LaLuIrO6 in P312 by r²SCAN -> magnetic moment 0.00 μB/formula unit